We ran r2SCAN+rVV10 on Ho3AlS6 (#36) and found that its pressure coefficient of the mean refractive index is 10.21 10⁻³ per GPa, its highest photoelastic stress coefficient is 4.85 per TPa, its maximum M2 (longitudinal acoustic mode) is 7.87 10⁻¹⁵ s³/kg and its Brillouin figure (n⁷p²/ρv)_max is 410.6 10⁻⁹ m² s/kg.